| Formula | Symmetry | Case | Method | Result |
|---|---|---|---|---|
| CaP₂Pd₂ (101) surface | No. 139 | outermost layer half a layer of Ca, subsurface Pd | r2SCAN | direction-averaged surface stress (tensile positive) 0.7 N/m |
| AlFeGa₂Ir₂Ti₃ | No. 38 | - | r2SCAN | elastic constant C44 82.5 GPa; elastic constant C55 84.0 GPa; elastic constant C66 79.5 GPa |